First-principles data

[r²SCAN+rVV10] Sb2AsS4Cl (C2/m): nearest neighbours (As–S) = 2.46 Å, nearest neighbours (Sb–S) = 2.46 Å, nearest neighbours (As–Cl) = 2.73 Å
[r²SCAN] Zr2MoAu (P4/mmm): nearest neighbours (Zr–Mo) = 2.87 Å, nearest neighbours (Zr–Au) = 2.98 Å
[r²SCAN+rVV10] Fr2LiLuCl6 (Fm-3m): nearest neighbours (Lu–Cl) = 2.58 Å, nearest neighbours (Li–Cl) = 2.61 Å, nearest neighbours (Fr–Cl) = 3.67 Å
[r²SCAN] HfPtCuZn (F-43m): nearest neighbours (Hf–Cu) = 2.72 Å, nearest neighbours (Hf–Pt) = 2.72 Å, nearest neighbours (Pt–Zn) = 2.72 Å